Simulation summary

Al1 Fe1 Ni3 (No. 12); DFT-r2SCAN; Fe 3d orbital occupancy per atom 6.7; centroid of the occupied Fe 3d PDOS (E_F = 0) -3.08 eV; Ni 3d orbital occupancy per atom 8.9; centroid of the occupied Ni 3d PDOS (E_F = 0) -2.13 eV; Al 3p orbital occupancy per atom 2.6; centroid of the occupied Al 3p PDOS (E_F = 0) -4.30 eV
Co1 Na2 O8 Ra1 V2 (No. 147); r2SCAN+U; Co 3d orbital occupancy per atom 7.1; Co 3d-band center vs. VBM (occupied states) -2.53 eV; V 3d orbital occupancy per atom 3.0; V 3d-band center vs. VBM (occupied states) -3.67 eV; O 2p orbital occupancy per atom 5.0; O 2p-band center vs. VBM (occupied states) -2.72 eV
Rb2Ag2ThSe4 (C2/m); r2SCAN+rVV10; Rb 4p orbital occupancy per atom 6.0; Rb 4p-band center vs. VBM (occupied states) -11.12 eV; Ag 4d orbital occupancy per atom 9.8; Ag 4d-band center vs. VBM (occupied states) -3.77 eV; Th 6d orbital occupancy per atom 2.3; Th 5f orbital occupancy per atom 0.6
Cs4Rb3KBr8 (R-3m); r2SCAN+rVV10; Cs 5p orbital occupancy per atom 6.0; Cs 5p-band center vs. VBM (occupied states) -6.30 eV; Rb 4p orbital occupancy per atom 6.0; Rb 4p-band center vs. VBM (occupied states) -8.67 eV; K 3p orbital occupancy per atom 6.0; K 3p-band center vs. VBM (occupied states) -11.53 eV
In4 La2 Mg1 Zn3 (No. 115); DFT-r2SCAN; In 5s orbital occupancy per atom 1.3; centroid of the occupied In 5s PDOS (E_F = 0) -5.77 eV; In 5p orbital occupancy per atom 2.8; centroid of the occupied In 5p PDOS (E_F = 0) -2.36 eV
C10H18CdN4O8 (No. 12); r2SCAN+rVV10; N 2p orbital occupancy per atom 3.4; N 2p-band center vs. VBM (occupied states) -4.79 eV; H 1s orbital occupancy per atom 0.5; H 1s-band center vs. VBM (occupied states) -5.79 eV; Cd 4d orbital occupancy per atom 10; Cd 4d-band center vs. VBM (occupied states) -6.14 eV
Cr1 Na4 Sc3 Te8 (No. 166); r2SCAN+rVV10; Sc 3d orbital occupancy per atom 1.7; Cr 3d orbital occupancy per atom 4.8; Cr 3d-band center vs. VBM (occupied states) -2.34 eV; Te 5s orbital occupancy per atom 1.8; Te 5s-band center vs. VBM (occupied states) -10.80 eV; Te 5p orbital occupancy per atom 4.8
Nb1 O4 S3 Sm3 (No. 33); DFT-r2SCAN; S 3p orbital occupancy per atom 4.7; S 3p-band center vs. VBM (occupied states) -1.53 eV
Gd6 Ni1 Te2 (No. 189); r2SCAN+rVV10; Gd 5d orbital occupancy per atom 2.3; centroid of the occupied Gd 5d PDOS (E_F = 0) -1.90 eV; Gd 4f orbital occupancy per atom 7.0; centroid of the occupied Gd 4f PDOS (E_F = 0) -5.67 eV; Ni 3d orbital occupancy per atom 8.8; centroid of the occupied Ni 3d PDOS (E_F = 0) -1.94 eV
Ag2 Ba1 Bi2 Sr1 (No. 164); r2SCAN+rVV10; Ba 5p orbital occupancy per atom 6.0; centroid of the occupied Ba 5p PDOS (E_F = 0) -14.35 eV; Ag 4d orbital occupancy per atom 9.9; centroid of the occupied Ag 4d PDOS (E_F = 0) -5.28 eV; Bi 6s orbital occupancy per atom 1.8; centroid of the occupied Bi 6s PDOS (E_F = 0) -11.19 eV
Ac1 K4 La3 Se8 (No. 166); r2SCAN+rVV10; Ac 5f orbital occupancy per atom 0.5; Ac 5f-band center vs. VBM (occupied states) -1.72 eV; Se 4p orbital occupancy per atom 4.9; Se 4p-band center vs. VBM (occupied states) -1.00 eV
F1 N1 Zr1 (No. 166); DFT-r2SCAN; Zr 4d orbital occupancy per atom 1.9; Zr 4d-band center vs. VBM (occupied states) -3.11 eV; N 2p orbital occupancy per atom 4.1; N 2p-band center vs. VBM (occupied states) -2.05 eV; F 2p orbital occupancy per atom 5.6; F 2p-band center vs. VBM (occupied states) -5.34 eV
I8 Na6 Ni1 (No. 225); r2SCAN+U+rVV10; Ni 3d orbital occupancy per atom 8.4; Ni 3d-band center vs. VBM (occupied states) -3.50 eV; I 5p orbital occupancy per atom 5.6; I 5p-band center vs. VBM (occupied states) -1.18 eV
Ir1 Rh5 (No. 12); DFT-r2SCAN; Rh 4d orbital occupancy per atom 8.1; centroid of the occupied Rh 4d PDOS (E_F = 0) -3.21 eV; Ir 5d orbital occupancy per atom 7.8; centroid of the occupied Ir 5d PDOS (E_F = 0) -3.69 eV
Ba1 Ge4 Sr1 (No. 71); DFT-r2SCAN; Ba 5p orbital occupancy per atom 6.0; centroid of the occupied Ba 5p PDOS (E_F = 0) -13.71 eV; Ge 4s orbital occupancy per atom 1.5; centroid of the occupied Ge 4s PDOS (E_F = 0) -8.45 eV; Ge 4p orbital occupancy per atom 3.1; centroid of the occupied Ge 4p PDOS (E_F = 0) -2.88 eV
Br2 Ce2 N1 S1 (No. 26); r2SCAN+rVV10; S 3p orbital occupancy per atom 4.5; S 3p-band center vs. VBM (occupied states) -3.49 eV; Br 4p orbital occupancy per atom 5.3; Br 4p-band center vs. VBM (occupied states) -3.32 eV